Q: What does PBEsol give for Mn3Ge (manganese germanide) in Pm-3m, #221 (remark: other calculations of this phase find no net moment)?
A: The magnetic moment is 4.98 μB per formula unit.

Task: estimate the r2SCAN result for CsLaIr4Si4 (cesium lanthanum iridium silicide) in P4/mmm, #123.
Answer: magnetic moment 0.00 μB/formula unit

Task: estimate the r2SCAN+rVV10 result for UO2Cl2·H2O in P21/m, #11.
Answer: total spin moment 0.00 μB/formula unit

Q: What does r2SCAN give for CaGdLuO4 in Pnma (remark: the magnetic order is undecided)?
A: The magnetic moment per formula unit is 7.0 μB.

Task: estimate the r2SCAN result for intermetallic Ba2CoAu in R3m, #160 (remark: another spin order may be lower).
Answer: total spin moment 1.48 μB per formula unit

Task: estimate the r2SCAN+rVV10 result for ScOsB2 (scandium osmium boride) in Pnma, #62.
Answer: magnetic moment 0.00 μB per formula unit

Q: What does PBEsol+U give for intermetallic BaEu4Ca in P4/mmm, #123 (remark: another spin order may be lower)?
A: The magnetic moment per formula unit is 30.66 μB.

Task: estimate the r2SCAN result for intermetallic MnCo3Ni in R3m, #160 (remark: another spin order may be lower).
Answer: net moment per formula unit 9.83 μB